Ca₃Mg₂Ni₁₃ [R-3m] by r2SCAN -> unit cell volume (hexagonal axes) 743.0 Å³, number of formula units Z 3, volume per atom 13.76 Å³
ordered CsYMg₀.₅Cd₀.₅Se₃ [Amm2] by r2SCAN -> unit cell volume (24 atoms) 767.2 Å³, volume per atom 31.97 Å³